Calculated properties

LiTbO2 (space group Pnma)
functional: DFT (r2SCAN)
volume per atom: 13 Å³ per atom

La3Al2Sn2 (space group Immm)
functional: DFT (r2SCAN)
maximum sphere-projected spin moment: 0.20 Bohr magnetons

Au7P10I (space group P-31m), 600 K
functional: DFT (r2SCAN)
cutoff frequency for 50% of the phonon heat transport in 100 nm grains: 87 cm⁻¹
cutoff frequency for 90% of the phonon heat transport in 100 nm grains: 258 cm⁻¹

TbN (space group Fm-3m)
functional: DFT (r2SCAN)
highest polar longitudinal optical phonon frequency: 505 cm⁻¹

La2FeZnO6 (space group R-3), P = 15 GPa
functional: r2SCAN-L
highest spin moment of any atom: 1.662 Bohr magnetons

P2S3 (space group Pnma)
functional: rVV10
remark: without LO-TO splitting
highest optical phonon frequency at Γ: 489 cm⁻¹

15R-ZnS
functional: hybrid DFT (HSE06)
calculated bandgap energy: 3.5 eV
experiment: ZnS (zincblende, F-43m): band gap = 3.66 eV (300 K, direct)

Ag3MoBr8 (space group C222)
functional: hybrid DFT (HSE06)
calculated bandgap energy: 0.0 eV

InGaAlBSb4 (space group I-4)
functional: DFT (PBEsol)
incompressibility: 59 GPa

Li6Pu2O7 (space group P-1)
functional: hybrid DFT (HSE06)
calculated bandgap energy: 3.0 eV

Ag2InBO4 (space group I-4)
functional: DFT (PBEsol)
remark: doubtful: the cell is unstable against strain in DFT
c11: 148.7 GPa
c12: 139.1 GPa
c13: 122.9 GPa
c33: 153.1 GPa
c44: -268.6 GPa

LaMoO4 (space group P4/nbm)
functional: r2SCAN+U
convex hull distance ΔE_hull: 38 meV/atom
theoretical density: 5.91 g/cm^3

wurtzite LaN
functional: r2SCAN+rVV10
ΔEf: -1.5 eV per atom
experiment: LaN (NaCl type, Fm-3m): formation enthalpy = -72 kcal/mol

NaLaAuBi (space group F-43m)
functional: r2SCAN+rVV10
volume per atom: 27 Å³ per atom

Li2MnZrSe4 (space group P2/m), neutral Zr-on-Li antisite (site 1 of 2), 32-atom cell
functional: DFT (PBEsol)
remark: not the ground state
D(E) averaged from about 0.4 eV below to about 0.4 eV above EF: 0.266 states/eV per atom
electron spin polarization in an energy window around EF: 1.04 %
net spin magnetization integrated over the cell: 18.54 Bohr magnetons
highest spin moment of any atom: 4.215 Bohr magnetons

CeMo3(BO3)4 (space group R32)
functional: r2SCAN+U
density of states effective mass for electrons: 29 m0
NC (300 K): 3.9e+21 cm⁻³
gap to the next-higher conduction band in the same spin channel: 0.01 eV
mh* (DOS): 27 m0
hole effective density of states (Nv) at 300 K: 3.5e+21 cm⁻³
ΔE to next VB (same spin): 0.78 eV